CH6ClNO (#57) by r2SCAN+rVV10 => quadrupole coupling size (Cl) 7.21 MHz, highest NQR line (Cl) 3.62 MHz
Sc2VIr5B2 (#127) by DFT (r2SCAN) => quadrupole coupling size (V) 1.11 MHz, highest NQR line (V) 0.237 MHz, field gradient's asymmetry (B) 0.65
BaInTaO5 (C2/c) by DFT (r2SCAN) => quadrupole coupling size (In) 73.1 MHz, highest NQR line (In) 11.9 MHz, field gradient Vzz (Ta) 6.00 ×10²¹ V/m², field gradient's asymmetry (Ta) 0.36, quadrupole coupling size (Ta) 460 MHz, highest NQR line (Ta) 97.3 MHz
LiBiSeS (#160) by DFT (r2SCAN) => quadrupole coupling size (S) 0.072 MHz, highest NQR line (S) 0.036 MHz
Ca3NbAs3O (#62) by DFT (r2SCAN) => quadrupole coupling size (O) 0.188 MHz, highest NQR line (O) 0.055 MHz
K2RhBr2Cl4 (I4/mmm) by r2SCAN+rVV10 => quadrupole coupling size (Cl) 38.9 MHz, highest NQR line (Cl) 19.5 MHz
MnGaAlSe4 (I-4) by r2SCAN+rVV10 => quadrupole coupling size (Ga) 2.59 MHz, highest NQR line (Ga) 1.30 MHz, field gradient Vzz (Al) -0.138 ×10²¹ V/m², field gradient's asymmetry (Al) 0.03, quadrupole coupling size (Al) 0.489 MHz, highest NQR line (Al) 0.147 MHz
LiMoF6 (#12) by r2SCAN+U => quadrupole coupling size (Mo) 9.08 MHz, highest NQR line (Mo) 2.71 MHz
C24H24N2O2 (#2) by r2SCAN+rVV10 => quadrupole coupling size (N) 4.04 MHz, highest NQR line (N) 3.06 MHz
SrLa12Co6 (#204) by DFT (r2SCAN) => quadrupole coupling size (La) 51.9 MHz, highest NQR line (La) 10.9 MHz, field gradient Vzz (Co) -3.71 ×10²¹ V/m², field gradient's asymmetry (Co) 0.14, quadrupole coupling size (Co) 37.7 MHz, highest NQR line (Co) 8.06 MHz
KCr(SeO4)2 (C2/m) by DFT (r2SCAN) => quadrupole coupling size (Cr) 3.98 MHz, highest NQR line (Cr) 2.16 MHz, field gradient Vzz (Se) -5.88 ×10²¹ V/m², field gradient's asymmetry (Se) 0.30
BaMn(SO4)2 (#12) by r2SCAN+U => quadrupole coupling size (Mn) 18.0 MHz, highest NQR line (Mn) 5.32 MHz, field gradient Vzz (S) -0.65 ×10²¹ V/m², field gradient's asymmetry (S) 0.38, quadrupole coupling size (S) 1.10 MHz, highest NQR line (S) 0.561 MHz
C12H14N2O8S2 (P21/c) by r2SCAN+rVV10 => quadrupole coupling size (S) 13.0 MHz, highest NQR line (S) 6.52 MHz
CaCoAgGe (#129) by DFT (r2SCAN) => quadrupole coupling size (Co) 16.0 MHz, highest NQR line (Co) 3.42 MHz, field gradient Vzz (Ag) 12.9 ×10²¹ V/m², field gradient's asymmetry (Ag) 0.00, field gradient Vzz (Ge) 3.42 ×10²¹ V/m², field gradient's asymmetry (Ge) 0.00
KHgBrF2 (#11) by r2SCAN+rVV10 => quadrupole coupling size (Br) 287 MHz, highest NQR line (Br) 143 MHz
Ta2AuAl (#47) by DFT (r2SCAN) => quadrupole coupling size (Al) 8.96 MHz, highest NQR line (Al) 2.67 MHz